{"compound": "KIrSi", "space_group": "P4/nmm", "method": "G₀W₀@HSE06 with spin-orbit coupling", "inversion energy by G0W0 (negative if inverted) [eV]": -0.44, "margin of the class by G0W0 [eV]": 0.35, "lasting inversion energy by G0W0 [eV]": -0.35}
{"compound": "Cr2ZrTe4", "space_group": "C2/m", "method": "r2SCAN+rVV10", "elastic constant (C44) [GPa]": 30.8, "elastic constant (C55) [GPa]": 32.5, "elastic constant (C66) [GPa]": 39.7, "elastic constant (C15) [GPa]": -4.2, "elastic constant (C25) [GPa]": 4.1, "elastic constant (C35) [GPa]": 11.8}
{"compound": "Ta2RuPtSn2", "space_group": "I-42d", "system": "Sb atom occupying a Sn lattice site (Sb_Sn), at the allowed chemical potentials that minimize its formation energy", "method": "r2SCAN with HSE06 band edges", "remark": "further charges may be stable", "formation energy with Fermi level at valence band top (charge +1) [eV]": -0.63, "formation energy with Fermi level at valence band top (charge 0) [eV]": 0.81}
{"compound": "ilmenite-type MnSnO3", "space_group": "R-3", "system": "(01-12) surface, ending in O over O and Mn, from the bulk band edges", "method": "r2SCAN+U", "surface ionization energy [eV]": 5.48}
{"compound": "(001) YZn3 surface", "space_group": "Pnma", "system": "t_film = 9.9 Å", "method": "HSE06", "theoretical band gap [eV]": 0.00}
{"compound": "Sc6Zr2WC8", "space_group": "C2/m", "method": "r2SCAN", "energy of formation [eV per atom]": -0.64}
{"compound": "LaCoCd5", "space_group": "P4/mmm", "method": "PET-OMat-S (machine-learned potential)", "lowest optical phonon at the zone centre (negative if imaginary) [cm⁻¹]": 31.40}
{"compound": "zinc-blende BN", "system": "C atom occupying a N lattice site paired with a N vacancy (C_N–V_N)", "method": "HSE06", "remark": "C_N–v_N can rearrange into a lower defect; v_N can rearrange into a lower defect", "binding energy (positive if they attract) (C_N(0) + v_N(+2) → C_N–v_N(+2)) [eV]": 1.88, "binding energy (positive if they attract) (C_N(0) + v_N(+1) → C_N–v_N(+1)) [eV]": 1.36, "binding energy (positive if they attract) (C_N(-1) + v_N(+1) → C_N–v_N(0)) [eV]": 0.95, "binding energy (positive if they attract) (C_N(-1) + v_N(0) → C_N–v_N(-1)) [eV]": 0.30, "binding energy (positive if they attract) (C_N(-1) + v_N(-1) → C_N–v_N(-2)) [eV]": -0.30}
{"compound": "Sc2AgGa", "space_group": "P4/mmm", "method": "r2SCAN", "energy of formation [eV per atom]": -0.50}
{"compound": "Ca2AlTiSi2O9F", "space_group": "P1", "method": "r2SCAN", "isochoric specific heat at 298 K [J/(g K)]": 0.729}
{"compound": "Fe2PtPdGe2", "space_group": "P4mm", "method": "PBEsol", "volume [Å³ per atom]": 13.6}
{"compound": "KPuCl6", "space_group": "C2/m", "method": "r2SCAN+rVV10", "largest spin moment within a sphere [μB]": 3.28}
{"compound": "W3SnS7Se", "space_group": "P3m1", "method": "rVV10", "lowest optical phonon at the zone centre (negative if imaginary) [cm⁻¹]": 11.68}
{"compound": "K6Si2O7", "space_group": "P21/c", "system": "conduction electrons", "method": "HSE06 + spin-orbit coupling", "Seebeck coefficient at 600 K (doping 1e+18 per cm³) [μV/K]": -490, "Seebeck coefficient at 600 K (doping 1e+19 per cm³) [μV/K]": -294, "Seebeck coefficient at 600 K (doping 1e+20 per cm³) [μV/K]": -120}
{"compound": "Sc2Co2Sn", "space_group": "Immm", "method": "r2SCAN", "mean interband ε2 from 800 to 2500 nm": 32}
{"compound": "Li2V3O5", "space_group": "P-1", "method": "r2SCAN+U", "net moment [μB per atom]": 0.00}